Calculated properties

Calculations on 15R-SZn (temperature: 300) with hybrid DFT (HSE06) yield a phonon thermal conductivity along c at 300 K from Boltzmann transport calculations with the HSE06 hybrid functional of 29.64 W/(m K). When SZn (F-43m) is measured, the thermal conductivity is 27 W/(m K) (m-SZn grade). Calculations on S₂Y (P2₁/c) (temperature: 300) with hybrid DFT (HSE06) yield a phonon thermal conductivity along c at 300 K from Boltzmann transport calculations with the HSE06 hybrid functional of 2.82 W/(m K). With hybrid DFT (HSE06), we obtain for La₂O₇Sn₂ (Fd3̄m) (temperature: 300) a phonon thermal conductivity along c at 300 K from Boltzmann transport calculations with the HSE06 hybrid functional of 6.47 W/(m K). Calculations on calcite-type AlBO3 (R-3c) (temperature: 300) with hybrid DFT (HSE06) yield a phonon thermal conductivity along c at 300 K from Boltzmann transport calculations with the HSE06 hybrid functional of 40.64 W/(m K).